formula & symmetry & functional & result \\
\hline
Cs₂TeBr₄I₂ & I4/mmm, #139 & SOGGA11 & unit cell volume 1021 Å³; number of atoms in the cell 18 \\
Ti₆CuPd & Pm3̄, #200 & HSE & unit cell volume 125.6 Å³; number of formula units Z 1 \\